DFT results

Crystal & Space group & Theory & Result \\
\hline
Y3CrGa3Ge2 & P-62m & r²SCAN & ΔE_hull 43 meV/atom; cohesive energy 4.25 eV/atom; Fermi-level density of states 0.21 per eV per atom; band-structure Sommerfeld coefficient γ_band 4.50 mJ/(mol K²); mass density 6.23 g/cc \\
CsCl-type TmCd & - & r²SCAN & ΔE_hull 0.0 meV/atom; Fermi-level density of states 0.67 per eV per atom; band-structure Sommerfeld coefficient γ_band 3.18 mJ/(mol K²); mass density 9.47 g/cc \\
NbVMnNi9 & R3m & r²SCAN & ΔE_hull 32 meV/atom; cohesive energy 4.89 eV/atom; Fermi-level density of states 0.39 per eV per atom; band-structure Sommerfeld coefficient γ_band 10.9 mJ/(mol K²); mass density 8.84 g/cc \\
CsNiPaS3 & P21/m & r2SCAN+rVV10 & ΔE_hull 42 meV/atom; cohesive energy 5.13 eV/atom; Fermi-level density of states 0.37 per eV per atom; band-structure Sommerfeld coefficient γ_band 5.22 mJ/(mol K²); mass density 5.47 g/cc; formation energy per atom including spin-orbit coupling -1.505 eV/atom \\
Sr8Rh5 & Pm-3m & r²SCAN & ΔE_hull 113 meV/atom; cohesive energy 3.30 eV/atom; Fermi-level density of states 0.84 per eV per atom; band-structure Sommerfeld coefficient γ_band 25.7 mJ/(mol K²); mass density 5.29 g/cc \\
Hf2TiNi3 & Pmmn & r²SCAN & ΔE_hull 15 meV/atom; cohesive energy 5.68 eV/atom; Fermi-level density of states 0.63 per eV per atom; band-structure Sommerfeld coefficient γ_band 8.88 mJ/(mol K²); mass density 10.61 g/cc; formation energy per atom including spin-orbit coupling -0.456 eV/atom \\
La2Ir4PdAs3 & P-4m2 & r²SCAN & ΔE_hull 100 meV/atom; cohesive energy 5.68 eV/atom; Fermi-level density of states 0.33 per eV per atom; band-structure Sommerfeld coefficient γ_band 7.7 mJ/(mol K²); mass density 12.23 g/cc; formation energy per atom including spin-orbit coupling -0.765 eV/atom \\
Mg3In7 & C2/m & r²SCAN & ΔE_hull 18 meV/atom; cohesive energy 2.27 eV/atom; Fermi-level density of states 0.37 per eV per atom; band-structure Sommerfeld coefficient γ_band 8.7 mJ/(mol K²); mass density 6.07 g/cc \\